DFT results

Task: estimate the DFT (r2SCAN) result for orthorhombic Ca₃Mg₉Rh₂ [Immm].
Answer: average QTAIM atomic volume of Ca 16.5 Å³, average QTAIM atomic volume of Mg 18.4 Å³ and average QTAIM atomic volume of Rh 57.6 Å³

Task: estimate the DFT (r2SCAN) result for Sr2PdZn7 [P-4m2].
Answer: closest Pd–Zn contact distance 2.55 Å, smallest zinc–zinc separation d_min 2.55 Å and closest Sr–Zn contact distance 3.33 Å